DFT results

RbPt2S3 (space group R-3m) by r²SCAN (remark: without LO-TO splitting) → highest phonon wavenumber at q = 0 (without LO–TO splitting) 352 1/cm
LuMn4Si2 (space group P42/mnm) by r²SCAN → mean atomic volume 15.4 Å³/atom
Ti3Si5C8 (space group #6), germanium substitutional on carbon (GeC) (site 3 of 8), 1 in 16 by HSE06 → substitutional energy 3.79 eV
Zn2KCl5 (space group #11) by HSE06 → calculated Eg (direct) 5.72 eV, calculated band gap with SOC 5.71 eV
In2GeTe6 (space group #15) by r2SCAN+rVV10 → 46 component of the elastic stiffness tensor in Voigt notation 5.8 GPa
Pd5CrP (space group #123) by r²SCAN → enthalpy of formation -0.38 eV atom⁻¹
wurtzite aluminum nitride (space group #186), magnesium substitutional on aluminum (MgAl) by DD-RSH-CAM (remark: further charges may be stable) → ZPL energy for electron capture by the 0 charge state 5.11 eV, lattice reorganization energy λ (e⁻ capture, initial q = 0) 0.85 eV, average phonon energy ⟨ħω⟩ for electron trapping at a defect of charge 0 76 meV, lower bound on the Huang–Rhys factor S for electron capture in charge state 0 11.2, classical electron capture barrier ΔEb (initial charge 0) 5.32 eV, photoluminescence peak energy for radiative recombination of a conduction-band electron with the defect in charge state 0 4.26 eV
NiCu3O6 (space group #65) by r²SCAN → mean atomic volume 9.7 Å³/atom
GaAlN2 (space group P3m1), P3m1 order with 25% unlike pairs by LAK (remark: doubtful: it includes the strain energy of another functional's geometry) → enthalpy of formation -1.14 eV atom⁻¹
AgPd8Si2 (space group #71) by r²SCAN → nearest-neighbour bond length d(Pd–Si) 2.47 Å, dNN(Pd–Pd) 2.65 Å, nearest-neighbour bond length d(Pd–Ag) 2.68 Å
Nb2Mg3O8 (space group #88) by HSE06 → calculated band gap 5.27 eV
Zn5S3Te2 (space group #5), -3% uniaxial strain along [010] by HSE06 → largest Zn–ligand distance in the first coordination shell 2.633 Å, strain averaged over the two transverse directions 1.114 %